When La2GeP (Cmcm, No. 63) is calculated with r²SCAN+rVV10, the mean Bader atomic volume of lanthanum is 24.0 Å³, the mean Bader atomic volume of germanium is 28.9 Å³ and the mean Bader atomic volume of phosphorus is 32.9 Å³. We ran r²SCAN+U shifted to the HSE06 gap on Li4Ni3FeP4O16 (Pm, No. 6) and found that its E_onset (direct absorption, α = 1/μm) is 4.57 eV, its computed optical absorption onset relative to E_g is 1.32 eV, its E_onset (direct absorption, α = 10/μm) is 5.32 eV, its α at 589 nm (direct transitions only) is 0.00 per μm and its theoretical maximum power conversion efficiency of a 0.5 μm thick solar cell from direct absorption is 0.2 %.